BiSbPI (#156) / PBE+D3(BJ) / unit cell volume: 346.3 Å³ / number of formula units Z: 3 / volume per atom: 28.86 Å³
BiSbSe3 (R3m) / SevenNet-l3i5+D3(BJ) (machine-learned potential) / unit cell volume (hexagonal axes, 15 atoms): 405.2 Å³
Tl$_{2}$TeBr$_{6}$ (#128) / r²SCAN+D4 / conventional cell volume (Z = 2): 598.7 Å³
Rb2SI4 (I4/mmm) / PBEsol / volume of the conventional unit cell: 618.9 Å³ / number of formula units Z: 2 / volume per atom: 44.21 Å³
SiTe2 (I-42d) / r²SCAN / unit-cell volume (12 atoms): 415.0 Å³ / volume per atom: 34.59 Å³
Al$_{9}$Ni$_{2}$Ba (#191) / r²SCAN / unit cell volume: 213.6 Å³ / number of atoms in the cell: 12
InLaY$_{2}$O (#123) / SevenNet-l3i5 (machine-learned potential) / cell volume (Z = 1): 117.5 Å³
Al$_{2}$Pd (#225) / r²SCAN / unit cell volume (12 atoms): 205.7 Å³ / volume per atom: 17.14 Å³
AlLa$_{3}$C (#221) / HSE06 / unit cell volume: 142.6 Å³ / number of formula units Z: 1
GaInN$_{2}$ (#166) / PBEsol / unit cell volume (hexagonal axes): 131.1 Å³ / number of formula units Z: 3
SbBrF$_{2}$ (#5) / PBE+D3 / volume of the unit cell (Z = 8): 790.7 Å³
BiSb$_{3}$Se$_{2}$TeS$_{3}$ (#8) / PBE+D4 / volume of the conventional unit cell (20 atoms): 526.6 Å³ / volume per atom: 26.33 Å³
LuY$_{3}$La$_{2}$O$_{9}$ (#156) / HSE06 / volume of the unit cell (Z = 1): 214.6 Å³
YLuO$_{3}$ (#148) / HSE06+D3 / volume of the conventional unit cell (hexagonal axes, Z = 6): 412.8 Å³ / volume per atom: 13.76 Å³
ordered Sn$_{0.4}$Si$_{0.6}$ (#8) / PBEsol / volume of the conventional unit cell (20 atoms): 506.2 Å³
γ-GaSe (R3m) / PET-OMAD-S+D3(BJ) (machine-learned potential) / unit-cell volume (hexagonal axes): 274.3 Å³ / number of formula units Z: 6
NiFe (#187) / rVV10 / conventional cell volume: 22.88 Å³ / number of atoms in the cell: 2 / volume per atom: 11.44 Å³
mullite-type Ga$_{4}$Bi$_{2}$O$_{9}$ / SCAN / unit cell volume: 390.3 Å³ / number of formula units Z: 2
BiPbTlF$_{6}$ (#156) / r²SCAN+rVV10 / cell volume (Z = 1): 161.3 Å³
KRbH$_{4}$N$_{2}$ (#6) / LDA / cell volume V: 101.3 Å³ / number of atoms in the cell: 8
Ge3Si3N8 (Cc) / PET-OMAD-S (machine-learned potential) / unit cell volume: 639.1 Å³ / number of formula units Z: 4
CuInTe2 (I-42d) / PBE / cell volume (16 atoms): 500.5 Å³
IrSbSe (#29) / r²SCAN / cell volume V (12 atoms): 241.7 Å³ / volume per atom: 20.14 Å³
In2SnS (I-42d) / HISS / unit-cell volume (Z = 4): 485.3 Å³ / volume per atom: 30.33 Å³